Q: What does GGA-PBE give for LaCuOS [P4/nmm]?
A: The unit cell volume is 136.7 Å³, the number of atoms in the cell is 8 and the volume per atom is 17.09 Å³.

Q: What does r²SCAN give for TiMoC₂ [R3̄m]?
A: The volume of the unit cell (hexagonal axes) is 122.5 Å³, the number of atoms in the cell is 12 and the volume per atom is 10.21 Å³.

Q: What does r2SCAN+rVV10 give for TbHoCl6 [C2]?
A: The volume of the conventional unit cell (Z = 2) is 476.8 Å³.

Q: What does PET-MAD-S 1.6 (machine-learned potential) give for V₃Mo₂Ru [Cmmm]?
A: The cell volume V is 334.9 Å³, the number of formula units Z is 4 and the volume per atom is 13.95 Å³.

Task: estimate the r²SCAN result for In₃GaN₄ [P4̄3m].
Answer: unit cell volume 115.6 Å³, number of formula units Z 1 and volume per atom 14.45 Å³

Task: estimate the r²SCAN result for SrLa2B18 [P4/mmm].
Answer: cell volume 216.3 Å³ and number of atoms in the cell 21

Q: What does r²SCAN give for AgTeO₃ [P2₁/m]?
A: The unit cell volume is 275.4 Å³ and the number of atoms in the cell is 20.

Q: What does PET-OMat-S (machine-learned potential) give for Ti2HfVN4 [R3m]?
A: The conventional cell volume (hexagonal axes, 24 atoms) is 239.1 Å³.

Q: What does GGA-PBEsol give for HfZrO4 [Cmmm]?
A: The conventional cell volume is 151.1 Å³ and the number of atoms in the cell is 12.

Task: estimate the r²SCAN result for V2Cu [Immm].
Answer: cell volume V 79.08 Å³ and number of formula units Z 2

Q: What does PET-OMat-S (machine-learned potential) give for Sn₂Ge₄Si₃C₃ [Cm]?
A: The unit cell volume (24 atoms) is 441.1 Å³ and the volume per atom is 18.38 Å³.

Task: estimate the GGA-PBEsol result for Na₄BrCl₃ [Pm3̄m].
Answer: unit cell volume 185.3 Å³ and number of formula units Z 1

Q: What does GGA-PBEsol give for Hf₃SnO₈ [P4̄m2]?
A: The unit-cell volume (12 atoms) is 132.9 Å³.

Task: estimate the r2SCAN+U result for SrMoSiO5 [C2/c].
Answer: unit cell volume (Z = 4) 410.9 Å³

Q: What does MACE-MPA-0 (machine-learned potential) give for Fe₄NiAl₅ [P4/mmm]?
A: The unit cell volume (Z = 1) is 117.2 Å³.

Q: What does PBEsol+U give for corundum-type Ga₂O₃?
A: The volume of the unit cell (hexagonal axes) is 291.8 Å³ and the number of atoms in the cell is 30.